compound & symmetry & case & theory & remark & result \\
\hline
AgBi2RhO6 & R3 & - & r²SCAN shifted to the HSE06 gap & - & ordinary-ray index of refraction at a wavelength of 589 nm 2.00; refractive index along the c axis at 589 nm 2.44 \\
Cu1 Fe1 O1 & P4/nmm & - & r²SCAN & - & second-order elastic constant C$_{11}$ 238 GPa; second-order elastic constant C$_{12}$ 162 GPa; second-order elastic constant C$_{13}$ 136 GPa; second-order elastic constant C$_{33}$ 221 GPa; second-order elastic constant C$_{44}$ 61.9 GPa; second-order elastic constant C$_{66}$ 108 GPa \\
Rb3TbSc2Se6 & C2/m & - & r²SCAN+rVV10 & - & energy offset between the first and second valence bands 0.00 eV \\
Al1 Cu1 Hf1 Pd1 & F$\bar{4}$3m & - & r²SCAN & - & optical reflectivity R at 450 nm 34 %; optical reflectivity R at 550 nm 44 %; optical reflectivity R at 633 nm 57 %; optical reflectivity R at 650 nm 58 % \\
Ba5 Si3 & P4/ncc & (100) surface plane, terminated by Ba over Ba and Si & r²SCAN & - & surface energy per unit area 0.65 J/m2 \\
Ba3 Cr1 O9 Sn2 & C2/m & - & r²SCAN+U & - & atomic volume 13.4 Å³ per atom \\
HgZnSi2Bi4 & I-4 & - & PBEsol+D3(BJ) & doubtful: it includes the strain energy of another functional's geometry & enthalpy of formation 0.35 eV atom⁻¹ \\
Ca8 Ga1 Ir2 & C2/m & - & r²SCAN & - & atomic volume 29.3 Å³ per atom \\
Au1 Se3 & Pnma & - & r²SCAN+rVV10 & - & real dielectric function ε$_1$(633 nm) 5.2; imaginary permittivity ε″ at 633 nm 8.9 \\
Co3 Sn1 Te5 & P2/m & - & r²SCAN & - & enthalpy of formation -0.15 eV atom⁻¹ \\
Ge1 La3 P1 & Pmmn & - & r²SCAN+rVV10 & - & La–P nearest-neighbor distance 2.95 Å; La–Ge nearest-neighbor distance 3.03 Å \\
Mg2 S3 Zn1 & Cmc2$_1$ & - & r²SCAN+rVV10 & - & ρ 2.72 g/cm^3; energy above the convex hull of competing phases 42 meV per atom; cohesive energy 3.83 eV atom⁻¹ \\
Fe6 Ge5 & C2/m & at a temperature of 600 K & r²SCAN & - & phonon frequency below which 50% of the heat is carried for a grain size of 100 nm 63 cm⁻¹; phonon frequency below which 90% of the heat is carried for a grain size of 100 nm 185 cm⁻¹ \\
Cr1 O6 Ru1 Sn1 & P4$_2$nm & - & HSE06 & - & largest magnitude of the magnetisation integrated over one Cr-centred atomic sphere 2.39 Bohr magnetons; largest magnitude of the magnetisation integrated over one Ru-centred atomic sphere 1.63 Bohr magnetons; largest magnitude of the magnetisation integrated over one O-centred atomic sphere 0.12 Bohr magnetons \\
PdCu–3C-SiC(100) interface & - & - & r²SCAN & - & interface energy 0.39 J/m2 \\
C10H10Cl2CoN2O2 & C2/c & - & r²SCAN+rVV10 shifted to the HSE06 gap & - & refractive index at 589 nm in a direction 41° from the a axis 1.56; RI at 589 nm (along b) 1.75; n(589 nm) at 22° from c 1.95 \\